formula	symmetry	theory	result
MnNiSe2	P-4m2	r2SCAN+rVV10	unit cell volume (Z = 1) 73.18 Å³
NbCr3Al2C2	P3m1	r2SCAN	unit cell volume 94.75 Å³; number of atoms in the cell 8